Simulation summary

According to SCAN, Cs2SiF6 (Fm-3m) has a cell volume (36 atoms) of 698.1 Å³.